First-principles data

Calculations on antifluorite Li2Te with r2SCAN yield a net magnetic moment of 0.00 μB/formula unit.
Calculations on CaTi2S4 in P-1 with r2SCAN yield a net magnetic moment of 0.00 μB/formula unit.
With PBE, we obtain for PbSO4 in Cmcm a net magnetic moment of 0.00 μB/formula unit.
Calculations on Sr2MgP2 in Cmc21 with r2SCAN+rVV10 yield a net magnetic moment of 0.00 μB/formula unit.